Simulation summary

crystal & symmetry & method & remark & energy of formation [eV/atom] & measured \\
\hline
monoclinic K$_2$HgSe$_2$ & No. 12 & r²SCAN+rVV10 & - & -0.97 & - \\
hexagonal SrCu$_2$Si & No. 194 & PET-MAD-S 1.6 (machine-learned potential) & - & -0.33 & - \\
tetragonal KBe$_4$As$_3$ & No. 123 & GGA-PBEsol & - & -0.25 & - \\
cubic La$_6$In$_2$N & No. 225 & r²SCAN & - & -0.69 & - \\
Cs6Ga13Al4Si4As13 & F-43m & r²SCAN+rVV10 & - & -0.35 & - \\
PdPtNi2GeSi & P4mm & GGA-PBEsol & - & -0.60 & - \\
trigonal Ni$_2$MoS$_5$ & No. 156 & r²SCAN+rVV10 & - & -0.62 & - \\
Ba4P & Fdd2 & r²SCAN & - & -0.60 & - \\
stage-1 RbC$_8$ & - & HSE06+D3 & - & -0.03 & formation enthalpy -47.8 kJ/mol \\
KCu2PSe4 & I222 & rSCAN & doubtful: it includes the strain energy of another functional's geometry & -0.43 & - \\
Hf3Nb2Ga3 & P63/mcm & r²SCAN & - & -0.54 & - \\
rhombohedral MgB & No. 166 & r²SCAN & - & -0.13 & - \\